Simulation summary

compound, symmetry, case, method, result
As₂FeO₈Y, I-4m2, -, r2SCAN+U, ΔE_hull 95 meV/atom; theoretical density 4.85 g/cm3
O₇RuTa₂, Pnna, -, r2SCAN+rVV10, enthalpy of formation -2.48 eV per atom
fergusonite LuO₄Ta, C2/c, -2.4% equibiaxial strain in (001), r2SCAN50+SOC, calculated bandgap 9.01 eV
La₆PSb₂Se₃, C2/m, -, r2SCAN+rVV10, La 5d PDOS per atom integrated over occupied states 2.0; La 4f PDOS per atom integrated over occupied states 0.2; mean energy of the filled lanthanum 4f states measured from the Fermi level -2.20 eV; Sb 5s PDOS per atom integrated over occupied states 1.4; mean energy of the filled antimony 5s states measured from the Fermi level -9.19 eV; Sb 5p PDOS per atom integrated over occupied states 3.7
CsGaI₆U, P-31c, -, r2SCAN+U, electric field gradient V_zz at Cs -1.93 ×10²¹ V/m²; asymmetry parameter η of the Cs EFG tensor 0.33; Cs quadrupolar coupling constant C_Q (absolute value) 0.160 MHz; frequency of the uppermost Cs NQR line 0.034 MHz; electric field gradient V_zz at Ga 0.19 ×10²¹ V/m²; asymmetry parameter η of the Ga EFG tensor 0.85
Au₂ReTi₃, P4/mmm, -, DFT (r2SCAN), lowest optical phonon frequency at Γ (imaginary shown as negative) 61.81 cm^-1
CdIn₅La₂, I4/mmm, -, DFT (r2SCAN), DOS at the Fermi level 0.50 per eV per atom
CMg₂, Fm-3m, uniaxial [111] strain of -1%, DFT (r2SCAN), strain energy per atom 0.676 meV/atom; σ_uniaxial (tensile > 0) -1.642 GPa